[r²SCAN] Ca3MgCu2 (No. 12): 3d-projected electron count per Cu site in the occupied bands = 9.9, occupied Cu 3d band center relative to the Fermi level = -3.18 eV
[r2SCAN+rVV10] Ba3PbCl8 (No. 139): average net Bader charge per Ba atom = 1.62 e, average net Bader charge per Pb atom = 1.40 e, average net Bader charge per Cl atom = -0.78 e